Calculated properties

[r²SCAN+rVV10] tetragonal ThGaNaCl₆ (#102): zz component of the Na electric-field-gradient tensor in its principal axis system = 0.084 ×10²¹ V/m², EFG asymmetry parameter η at the Na site = 0.80, magnitude of the Na quadrupole coupling constant = 0.210 MHz, position of the highest-frequency peak in the sodium NQR spectrum = 0.116 MHz, zz component of the Ga electric-field-gradient tensor in its principal axis system = 0.71 ×10²¹ V/m², EFG asymmetry parameter η at the Ga site = 0.58
[r2SCAN] hexagonal InZn₃Ag₃ (#176): zz component of the Ag electric-field-gradient tensor in its principal axis system = -1.68 ×10²¹ V/m², EFG asymmetry parameter η at the Ag site = 0.44, zz component of the Zn electric-field-gradient tensor in its principal axis system = -1.50 ×10²¹ V/m², EFG asymmetry parameter η at the Zn site = 0.00, magnitude of the Zn quadrupole coupling constant = 4.41 MHz, position of the highest-frequency peak in the zinc NQR spectrum = 1.32 MHz
[r2SCAN] orthorhombic Rh₂Ru₃V₃ (#47): zz component of the Rh electric-field-gradient tensor in its principal axis system = -2.66 ×10²¹ V/m², EFG asymmetry parameter η at the Rh site = 0.57
[r2SCAN] tetragonal In₅FeHf (#123): zz component of the Hf electric-field-gradient tensor in its principal axis system = -4.97 ×10²¹ V/m², EFG asymmetry parameter η at the Hf site = 0.00, magnitude of the Hf quadrupole coupling constant = 405 MHz, position of the highest-frequency peak in the hafnium NQR spectrum = 86.8 MHz, zz component of the Fe electric-field-gradient tensor in its principal axis system = 1.35 ×10²¹ V/m², EFG asymmetry parameter η at the Fe site = 0.00
[r²SCAN+rVV10] monoclinic YPbRbO₃ (#11): zz component of the Rb electric-field-gradient tensor in its principal axis system = -9.76 ×10²¹ V/m², EFG asymmetry parameter η at the Rb site = 0.19, magnitude of the Rb quadrupole coupling constant = 31.5 MHz, position of the highest-frequency peak in the rubidium NQR spectrum = 15.8 MHz, zz component of the Pb electric-field-gradient tensor in its principal axis system = -37.8 ×10²¹ V/m², EFG asymmetry parameter η at the Pb site = 0.35
[r²SCAN+rVV10] monoclinic NbAg₂F₈ (#12): zz component of the Ag electric-field-gradient tensor in its principal axis system = 8.01 ×10²¹ V/m², EFG asymmetry parameter η at the Ag site = 0.87, zz component of the Nb electric-field-gradient tensor in its principal axis system = 3.90 ×10²¹ V/m², EFG asymmetry parameter η at the Nb site = 0.24, magnitude of the Nb quadrupole coupling constant = 30.2 MHz, position of the highest-frequency peak in the niobium NQR spectrum = 5.01 MHz
[r²SCAN+U] AgCoPO4 (I-4): zz component of the Ag electric-field-gradient tensor in its principal axis system = 6.59 ×10²¹ V/m², EFG asymmetry parameter η at the Ag site = 0.00, zz component of the Co electric-field-gradient tensor in its principal axis system = 3.09 ×10²¹ V/m², EFG asymmetry parameter η at the Co site = 0.00, magnitude of the Co quadrupole coupling constant = 31.4 MHz, position of the highest-frequency peak in the cobalt NQR spectrum = 6.72 MHz
[r2SCAN] La2Cu3ZnAl4 (P-4m2): zz component of the La electric-field-gradient tensor in its principal axis system = 6.73 ×10²¹ V/m², EFG asymmetry parameter η at the La site = 0.23, magnitude of the La quadrupole coupling constant = 33.5 MHz, position of the highest-frequency peak in the lanthanum NQR spectrum = 7.15 MHz, zz component of the Zn electric-field-gradient tensor in its principal axis system = -3.92 ×10²¹ V/m², EFG asymmetry parameter η at the Zn site = 0.00
[r2SCAN] tetragonal Al₃Pt₄Y₂Si (#115): zz component of the Y electric-field-gradient tensor in its principal axis system = 5.21 ×10²¹ V/m², EFG asymmetry parameter η at the Y site = 0.37, EFG asymmetry parameter η at the Si site = 0.00
[r²SCAN+rVV10] rhombohedral Sn₂BaSb₂ (#166): zz component of the Sb electric-field-gradient tensor in its principal axis system = -8.08 ×10²¹ V/m², EFG asymmetry parameter η at the Sb site = 0.00, magnitude of the Sb quadrupole coupling constant = 106 MHz, position of the highest-frequency peak in the antimony NQR spectrum = 31.8 MHz
[r2SCAN] tetragonal CoTa₄P (#124): zz component of the Ta electric-field-gradient tensor in its principal axis system = 13.9 ×10²¹ V/m², EFG asymmetry parameter η at the Ta site = 0.62, magnitude of the Ta quadrupole coupling constant = 1068 MHz, position of the highest-frequency peak in the tantalum NQR spectrum = 220 MHz, zz component of the Co electric-field-gradient tensor in its principal axis system = 2.32 ×10²¹ V/m², EFG asymmetry parameter η at the Co site = 0.00
[r2SCAN] La4ZrSn3 (I4/mcm): zz component of the La electric-field-gradient tensor in its principal axis system = 14.6 ×10²¹ V/m², EFG asymmetry parameter η at the La site = 0.73, magnitude of the La quadrupole coupling constant = 72.7 MHz, position of the highest-frequency peak in the lanthanum NQR spectrum = 14.7 MHz, zz component of the Zr electric-field-gradient tensor in its principal axis system = -2.51 ×10²¹ V/m², EFG asymmetry parameter η at the Zr site = 0.00
[r2SCAN] cubic cadmium pyroantimonate (#227): zz component of the Cd electric-field-gradient tensor in its principal axis system = -17.4 ×10²¹ V/m², EFG asymmetry parameter η at the Cd site = 0.00, zz component of the Sb electric-field-gradient tensor in its principal axis system = -1.23 ×10²¹ V/m², EFG asymmetry parameter η at the Sb site = 0.00, magnitude of the Sb quadrupole coupling constant = 16.2 MHz, position of the highest-frequency peak in the antimony NQR spectrum = 4.85 MHz
[r2SCAN] hexagonal Zn₃Ti (#194): zz component of the Ti electric-field-gradient tensor in its principal axis system = 1.91 ×10²¹ V/m², EFG asymmetry parameter η at the Ti site = 0.00, magnitude of the Ti quadrupole coupling constant = 11.4 MHz, position of the highest-frequency peak in the titanium NQR spectrum = 2.44 MHz, zz component of the Zn electric-field-gradient tensor in its principal axis system = 4.10 ×10²¹ V/m², EFG asymmetry parameter η at the Zn site = 0.52
[r²SCAN+rVV10] C12H24Al2F12N24Zn3 (R-3): zz component of the Al electric-field-gradient tensor in its principal axis system = 0.051 ×10²¹ V/m², EFG asymmetry parameter η at the Al site = 0.00, magnitude of the Al quadrupole coupling constant = 0.180 MHz, position of the highest-frequency peak in the aluminum NQR spectrum = 0.054 MHz
[r2SCAN] tetragonal RuMoTi₂ (#123): zz component of the Ti electric-field-gradient tensor in its principal axis system = 0.54 ×10²¹ V/m², EFG asymmetry parameter η at the Ti site = 0.82, magnitude of the Ti quadrupole coupling constant = 3.25 MHz, position of the highest-frequency peak in the titanium NQR spectrum = 0.645 MHz, zz component of the Mo electric-field-gradient tensor in its principal axis system = -1.65 ×10²¹ V/m², EFG asymmetry parameter η at the Mo site = 0.00